Task: estimate the DFT-r2SCAN result for Ni₇SnSb₂ (I4/mmm, tetragonal).
Answer: energy above hull (E_hull) 82 meV per atom, cohesive energy (E_coh) 4.17 eV atom⁻¹, density of states at the Fermi energy 0.31 per eV per atom, bare Sommerfeld coefficient 7.4 mJ/(mol K²), ρ_calc 8.92 g/cc and formation energy with SOC -0.071 eV atom⁻¹

Q: What does DFT-r2SCAN give for Mg₄ZrNb₃N₈ (R3̄m, rhombohedral)?
A: The energy above hull (E_hull) is 84 meV per atom, the cohesive energy (E_coh) is 5.69 eV atom⁻¹, the density of states at the Fermi energy is 0.26 per eV per atom, the bare Sommerfeld coefficient is 9.8 mJ/(mol K²) and the ρ_calc is 5.63 g/cc.

Task: estimate the DFT-r2SCAN result for TbPS (Pnma, orthorhombic).
Answer: entropy of lattice vibrations at 50 K 7.2 J/(mol K), entropy of lattice vibrations at 100 K 25.5 J/(mol K), entropy of lattice vibrations at 200 K 60.3 J/(mol K), entropy of lattice vibrations at 298 K 86.1 J/(mol K), entropy of lattice vibrations at 600 K 135.6 J/(mol K) and entropy of lattice vibrations at 1000 K 173.1 J/(mol K)

Q: What does DFT-r2SCAN give for V₃Sb₄ (C2/m, monoclinic)?
A: The energy above hull (E_hull) is 0.0 meV per atom, the cohesive energy (E_coh) is 3.70 eV atom⁻¹, the density of states at the Fermi energy is 0.20 per eV per atom, the bare Sommerfeld coefficient is 3.36 mJ/(mol K²), the ρ_calc is 7.13 g/cc and the formation energy with SOC is -0.245 eV atom⁻¹.

Q: What does DFT-r2SCAN give for FeCo (Amm2)?
A: The energy above hull (E_hull) is 76 meV per atom, the cohesive energy (E_coh) is 4.84 eV atom⁻¹, the density of states at the Fermi energy is 0.55 per eV per atom, the bare Sommerfeld coefficient is 2.58 mJ/(mol K²) and the ρ_calc is 8.38 g/cc.
In the lab, FeCo (wairauite, Pm-3m) shows a density of 8.23 g/cm³ (calculated from X-ray cell).

Task: estimate the PBEsol+DMFT result for Zr₅Mo (Cmmm, orthorhombic).
Answer: Sommerfeld coefficient 16.830 mJ/(mol K²)

Task: estimate the DFT-r2SCAN result for TiPtCuIn (F4̄3m, cubic).
Answer: energy above hull (E_hull) 27 meV per atom, cohesive energy (E_coh) 4.70 eV atom⁻¹, density of states at the Fermi energy 0.40 per eV per atom, bare Sommerfeld coefficient 3.76 mJ/(mol K²), ρ_calc 11.06 g/cc and formation energy with SOC -0.526 eV atom⁻¹

Task: estimate the DFT-r2SCAN result for Ti₃GaH (Pm3̄m, cubic).
Answer: energy above hull (E_hull) 0.0 meV per atom, cohesive energy (E_coh) 4.30 eV atom⁻¹, density of states at the Fermi energy 0.77 per eV per atom, bare Sommerfeld coefficient 9.10 mJ/(mol K²) and ρ_calc 5.43 g/cc

Task: estimate the DFT-r2SCAN result for Ir₄Zn₂GaGe (P4/mmm, tetragonal).
Answer: energy above hull (E_hull) 19 meV per atom, cohesive energy (E_coh) 5.10 eV atom⁻¹, density of states at the Fermi energy 0.16 per eV per atom, bare Sommerfeld coefficient 2.96 mJ/(mol K²), ρ_calc 15.85 g/cc and formation energy with SOC -0.301 eV atom⁻¹

Q: What does r2SCAN, harmonic, at constant volume give for T1-Mo₅Si₃?
A: The harmonic vibrational heat capacity at 298 K calculated with r2SCAN is 175.2 J/(mol K).
As measured, it has a heat capacity of 43.095 cal/(mol K) (298 K).

Q: What does r2SCAN, harmonic, at constant volume give for CaZr₂O₂N₂ (R3̄m, rhombohedral)?
A: The harmonic vibrational heat capacity at 298 K calculated with r2SCAN is 134.4 J/(mol K).

Task: estimate the r2SCAN, harmonic, at constant volume result for MoZn (Fd3̄m, cubic).
Answer: harmonic vibrational heat capacity at 298 K calculated with r2SCAN 46.8 J/(mol K)

Task: estimate the DFT-r2SCAN result for Hf₅Mn₄In (P4/mmm, tetragonal).
Answer: energy above hull (E_hull) 125 meV per atom, cohesive energy (E_coh) 4.78 eV atom⁻¹, density of states at the Fermi energy 0.67 per eV per atom, bare Sommerfeld coefficient 15.9 mJ/(mol K²), ρ_calc 11.45 g/cc and formation energy with SOC -0.075 eV atom⁻¹

Q: What does r2SCAN+rVV10 give for SrScSb (P4/nmm)?
A: The energy above hull (E_hull) is 60 meV per atom, the cohesive energy (E_coh) is 3.94 eV atom⁻¹, the density of states at the Fermi energy is 0.62 per eV per atom, the bare Sommerfeld coefficient is 4.38 mJ/(mol K²), the ρ_calc is 4.72 g/cc and the formation energy with SOC is -0.958 eV atom⁻¹.

Q: What does DFT-r2SCAN give for Y₃Au₂Ga₇ (Cmmm, orthorhombic)?
A: The energy above hull (E_hull) is 46 meV per atom, the cohesive energy (E_coh) is 3.90 eV atom⁻¹, the density of states at the Fermi energy is 0.39 per eV per atom, the bare Sommerfeld coefficient is 11.2 mJ/(mol K²), the ρ_calc is 8.02 g/cc and the formation energy with SOC is -0.661 eV atom⁻¹.

Task: estimate the PBEsol+DMFT result for ordered IrCo₂Al₀.₅Ga₂.₅ (I4/mmm, tetragonal).
Answer: Sommerfeld coefficient 12.060 mJ/(mol K²)

Q: What does PBEsol+DMFT give for Ta₆NiPt₃ (Amm2, orthorhombic)?
A: The Sommerfeld coefficient is 16.67 mJ/(mol K²).

Task: estimate the DFT-r2SCAN result for Sr₂CaSn₉ (P4/mmm, tetragonal).
Answer: energy above hull (E_hull) 77 meV per atom, cohesive energy (E_coh) 3.28 eV atom⁻¹, density of states at the Fermi energy 0.22 per eV per atom, bare Sommerfeld coefficient 6.2 mJ/(mol K²), ρ_calc 6.38 g/cc and formation energy with SOC -0.362 eV atom⁻¹

Q: What does DFT-r2SCAN give for Au3In2?
A: The excess volume relative to the pure elements is 0.810 %, the ΔHf is -104.0 kJ/mol and the E_hull (compound itself excluded from the hull) is -3.55 kJ/mol.

Q: What does DFT-r2SCAN give for MgAlF₆ (Fm3̄m, cubic)?
A: The energy above hull (E_hull) is 119 meV per atom, the cohesive energy (E_coh) is 4.58 eV atom⁻¹, the density of states at the Fermi energy is 0.62 per eV per atom, the bare Sommerfeld coefficient is 11.60 mJ/(mol K²) and the ρ_calc is 2.60 g/cc.

Task: estimate the DFT-r2SCAN result for LaPO₄ (Cmcm, orthorhombic).
Answer: entropy of lattice vibrations at 50 K 8.4 J/(mol K), entropy of lattice vibrations at 100 K 31.8 J/(mol K), entropy of lattice vibrations at 200 K 76.8 J/(mol K), entropy of lattice vibrations at 298 K 114.0 J/(mol K), entropy of lattice vibrations at 600 K 196.2 J/(mol K) and entropy of lattice vibrations at 1000 K 266.4 J/(mol K)
Experimentally, LaPO4 (monazite, P21/c) has a standard entropy of 108.7 J/(mol K) (298 K).

Q: What does PBEsol+DMFT give for RuCoNi₂Si₈ (R3̄m, rhombohedral) (at 9 GPa)?
A: The Sommerfeld coefficient is 6.70 mJ/(mol K²).

Q: What does DFT-r2SCAN give for ordered ScPt₂Sn₀.₅Si₀.₅ (Amm2, orthorhombic)?
A: The energy above hull (E_hull) is 90 meV per atom, the cohesive energy (E_coh) is 5.87 eV atom⁻¹, the density of states at the Fermi energy is 0.26 per eV per atom, the bare Sommerfeld coefficient is 2.40 mJ/(mol K²), the ρ_calc is 12.22 g/cc and the formation energy with SOC is -1.005 eV atom⁻¹.

Task: estimate the DFT-r2SCAN result for Pd₉Au₂Bi₄ (P3̄m1, trigonal).
Answer: energy above hull (E_hull) 58 meV per atom, cohesive energy (E_coh) 3.70 eV atom⁻¹, density of states at the Fermi energy 0.31 per eV per atom, bare Sommerfeld coefficient 10.9 mJ/(mol K²), ρ_calc 13.19 g/cc and formation energy with SOC -0.116 eV atom⁻¹